Computed values

When Pb4ZnS4Te (space group Imm2, #44) is calculated with GAM, the E_form is -0.30 eV per atom.